{"formula": "Ga₂BiS₄", "sg": "P4/nnc", "case": "electron transport", "xc": "HSE06 + SOC", "(S²σ/τ)_max at room temperature [×10¹⁰ W/(m K² s)]": 6.4, "(S²σ/τ)_max at T = 600 K [×10¹⁰ W/(m K² s)]": 6.4, "(S²σ/τ)_max at T = 900 K [×10¹⁰ W/(m K² s)]": 5.3}
{"formula": "Ba3Te4O11", "sg": "P-1", "case": "holes", "xc": "r²SCAN + SOC", "remark": "The holes are so heavy that they may hop rather than move in bands, which the calculation assumes", "(S²σ/τ)_max at room temperature [×10¹⁰ W/(m K² s)]": 3.3, "(S²σ/τ)_max at T = 600 K [×10¹⁰ W/(m K² s)]": 3.4, "(S²σ/τ)_max at T = 900 K [×10¹⁰ W/(m K² s)]": 3.1}